Computed values

derived from DFT (r²SCAN) gives Sr3N2 (Ia-3) a starting DFT (r2SCAN) gap for G0W0 of 0.71 eV.